First-principles data

1. CrCo7Rh (Imm2): DFT-r2SCAN (remark: doubtful) average volume per atom 11 Å³ per atom
2. Cs2SrRuO6 (Fm-3m): HSEsol theoretical band gap Eg 1.5 eV
3. NH4Ti(C2O4)2·2H2O (P6_422): r2SCAN+U+rVV10 AFM ordering temperature (TN) 23 K, TMF 36 K, θCW -37 K, bandwidth of the spin-wave dispersion 18 meV, maximum magnon velocity v_max 10 km s⁻¹
4. CdSbS2Cl (Pnma), Sn on the Sb site, in the growth that favours it most: r2SCAN with HSE06 band edges (remark: further charges may be stable) defect formation energy E^f for a mid-gap Fermi level 0.35 eV
5. BaInAs (P3m1): r2SCAN+rVV10 electron band mass 0.49 m_0
6. Pt(110) deposited on Li2S(111): r2SCAN+rVV10 shortest nearest-neighbour distance across the interface 2.40 angstrom, interface dipole 2.77 eV
7. CdSeO3 (P21/c): DFT-r2SCAN band gap Eg neglecting spin-orbit coupling (r2SCAN) 4.17 eV
8. AlB2-type chromium diboride (P6/mmm): DFT-r2SCAN g(EF) 0.37 per eV per atom
9. Sn2(SO4)3 (P-1): DFT-r2SCAN intralayer electron effective mass 2.2 m_0, electron effective mass mn* (density of states) 4.1 m_0, CB effective density of states at room temperature 2.1e+20 per cm³, ΔE to next CB 0.10 eV, effective mass of holes 2.5 m_0, in-plane effective mass of holes 1.7 m_0
10. AgBiS2 (R-3m): r2SCAN+rVV10 electron effective mass mn* (density of states) 0.48 m_0, CB effective density of states at room temperature 8.4e+18 per cm³, ΔE to next CB 1.18 eV, effective mass of holes 1.1 m_0, hole density-of-states effective mass 6.0 m_0, valence band effective density of states Nv at room temperature 3.7e+20 per cm³
11. MgCo2Ge (Fm-3m): DFT-r2SCAN average volume per atom 12 Å³ per atom
12. La5CoIrAu2 (Cmc2_1): DFT-r2SCAN number of electrons in occupied 5d states per La atom 2.2, barycentre of the filled part of the La 5d band referenced to the Fermi energy -2.06 eV, number of electrons in occupied 4f states per La atom 0.2, barycentre of the filled part of the La 4f band referenced to the Fermi energy -1.85 eV, number of electrons in occupied 3d states per Co atom 7.9, barycentre of the filled part of the Co 3d band referenced to the Fermi energy -1.75 eV